First-principles data

AuGaTe₂ (I-42d) was studied in TM, where its volume of the conventional unit cell equals 471.0 Å³, its number of formula units Z equals 4 and its volume per atom equals 29.44 Å³.

Within r2SCAN meta-GGA, HgMg₃S₃Se (R3m) is found to have a unit cell volume (hexagonal axes, 24 atoms) of 584.6 Å³.

Within r2SCAN+D4, Cu₄SBr₂ (P2₁) is found to have a conventional cell volume (Z = 2) of 265.9 Å³.

SeS₂ (C2) was studied in PBE+D3(BJ), where its volume of the unit cell equals 285.0 Å³ and its number of formula units Z equals 4.

Within r2SCAN meta-GGA, Ti₃SnN (Cmcm) is found to have a volume of the unit cell (20 atoms) of 299.0 Å³.

WIrNi₂Ge₂ (P4mm) was studied in r2SCAN meta-GGA, where its unit cell volume (Z = 1) equals 80.11 Å³.

Within PET-OMat-S (machine-learned potential), SrZn2P2 (P-3m1) is found to have a conventional cell volume (Z = 1) of 104.7 Å³ and a volume per atom of 20.93 Å³.

Within SOGGA11, MgFeF₆ (R-3) (remark: doubtful) is found to have a conventional cell volume (hexagonal axes, 24 atoms) of 339.5 Å³.

Within DFT-LDA, ScPt₅S (P4/mmm) is found to have a cell volume of 106.5 Å³, a number of formula units Z of 1 and a volume per atom of 15.22 Å³.

Li₂MnTi₃O₈ (P31c) was studied in r2SCAN+U, where its cell volume equals 299.0 Å³ and its number of atoms in the cell equals 28.

Within r2SCAN meta-GGA, Ti2PS2 (R-3m) is found to have a volume of the unit cell (hexagonal axes) of 274.9 Å³ and a number of atoms in the cell of 15.

BaNi₂Ga (R-3m) was studied in r2SCAN meta-GGA, where its unit cell volume (hexagonal axes) equals 249.4 Å³, its number of formula units Z equals 3 and its volume per atom equals 20.78 Å³.

K₆NBr₃ (Fm-3m) was studied in DFT (PBEsol), where its unit cell volume (40 atoms) equals 1521 Å³.

Within DFT (PBEsol), NaIn₅S₈ (F-43m) is found to have a unit cell volume of 1303 Å³, a number of atoms in the cell of 56 and a volume per atom of 23.26 Å³.

Within r2SCAN meta-GGA, PdCu₂Zn (P4/mmm) is found to have a unit-cell volume (Z = 1) of 51.04 Å³.

Within DFT-LDA, K₃LiF₄ (Pm-3m) is found to have a unit cell volume of 126.8 Å³ and a number of formula units Z of 1.

Within PET-MAD-S 1.6 (machine-learned potential), NbPd₆Sb (P4/mmm) is found to have a unit cell volume of 126.9 Å³, a number of atoms in the cell of 8 and a volume per atom of 15.86 Å³.

Within r2SCAN+rVV10, CsPt₂Se₃ (R-3m) is found to have a unit cell volume (hexagonal axes) of 1003 Å³ and a number of atoms in the cell of 36.

Pt₃B₂ (R-3c) was studied in HSE06 hybrid DFT, where its cell volume V (hexagonal axes, Z = 6) equals 364.5 Å³.

Lu₂O₂Se (P6₃/mmc) was studied in MACE-MPA-0 (machine-learned potential), where its unit-cell volume equals 161.2 Å³ and its number of atoms in the cell equals 10.

Within r2SCAN meta-GGA, Sc₂MnAu₃ (C2/m) is found to have a conventional cell volume of 222.7 Å³, a number of atoms in the cell of 12 and a volume per atom of 18.56 Å³.

TlPbNpBr₆ (Cc) was studied in r2SCAN+rVV10, where its volume of the conventional unit cell equals 1204 Å³ and its number of atoms in the cell equals 36.

Within PBEsol+D3, AlN is found to have a cell volume V of 41.68 Å³, a number of atoms in the cell of 4 and a volume per atom of 10.42 Å³.

Ir₃PdGe₄ (Pm) was studied in r2SCAN meta-GGA, where its cell volume equals 125.7 Å³, its number of formula units Z equals 1 and its volume per atom equals 15.71 Å³.

YbTh(PO₄)₂ (C2) was studied in r2SCAN meta-GGA, where its volume of the conventional unit cell equals 312.7 Å³, its number of atoms in the cell equals 24 and its volume per atom equals 13.03 Å³.

VTaCSe₂ (P3m1) was studied in r2SCAN+D3(BJ), where its conventional cell volume equals 79.87 Å³, its number of formula units Z equals 1 and its volume per atom equals 15.97 Å³.

Ag3Bi2SbSe6 (P-3m1) was studied in PET-MAD-S 1.6 (machine-learned potential), where its cell volume V (Z = 1) equals 294.8 Å³.

Within r2SCAN+rVV10, Mg₃CdSe₄ (P-43m) is found to have a unit-cell volume of 212.7 Å³ and a number of formula units Z of 1.

ScAlWO₆ (P-31c) was studied in DFT (PBEsol), where its volume of the unit cell (18 atoms) equals 192.3 Å³.

RuOsAl4 (Cmmm) was studied in DFT-LDA, where its cell volume V (12 atoms) equals 161.4 Å³.

Within MACE-MPA-0 (machine-learned potential), Ti₄AlC₂As (P-6m2) is found to have a cell volume of 108.2 Å³ and a number of atoms in the cell of 8.

Ba3Cu2Zn (P4/mmm) was studied in r2SCAN meta-GGA, where its unit-cell volume (6 atoms) equals 188.7 Å³ and its volume per atom equals 31.45 Å³.